Compound & Space group & observed & Method & E$_{form}$ [eV/atom] \\
\hline
MnSe & Pm-3n & MnSe (cubic, Fm-3m): formation enthalpy -149 kJ/mol (298 K) & r²SCAN & -0.65 \\